## Ca8PdCu2 (No. 8)
r2SCAN results
volume of the conventional unit cell: 702.7 Å³
number of formula units Z: 2
volume per atom: 31.94 Å³

## Na3OsO5 (No. 152)
r2SCAN results
volume of the conventional unit cell (Z = 3): 351.8 Å³